Computed values

Formula  Space group  Theory  Result
PdSnGe  F-43m  r²SCAN  ε_2^inter(0.5 eV) 46; ε_2^inter(0.75 eV) 41; ε_2^inter(1 eV) 26; ε_2^inter(1.25 eV) 23; ε_2^inter(1.5 eV) 25; ε_2^inter(2 eV) 22
NaMg₄Pd₅ intermetallic  P4/mmm, #123  r²SCAN  ε_2^inter(0.5 eV) 83; ε_2^inter(0.75 eV) 50; ε_2^inter(1 eV) 27; ε_2^inter(1.25 eV) 15; ε_2^inter(1.5 eV) 13; ε_2^inter(2 eV) 11
Mg4Ag5  P63/mcm  r²SCAN  ε_2^inter(3 eV) 5.3; ε_2^inter(5 eV) 2.4
NbRuB (niobium ruthenium boride)  Pmma, #51  r²SCAN  ε_2^inter(0.5 eV) 43; ε_2^inter(0.75 eV) 27; ε_2^inter(1 eV) 23; ε_2^inter(1.25 eV) 26; ε_2^inter(1.5 eV) 30; ε_2^inter(2 eV) 34